Simulation summary

| Formula | Symmetry | Method | Electrons per atom (filled shells, Y 4d) | Band centre from the Fermi level (filled shells, Y 4d) [eV] | Electrons per atom (filled shells, Fe 3d) | Band centre from the Fermi level (filled shells, Fe 3d) [eV] | Electrons per atom (filled shells, Au 5d) | Band centre from the Fermi level (filled shells, Au 5d) [eV] |
|---|---|---|---|---|---|---|---|---|
| AuFe$_{2}$Y$_{6}$ | Immm, orthorhombic | r2SCAN | 2.1 | -1.38 | 6.8 | -2.21 | 9.5 | -4.80 |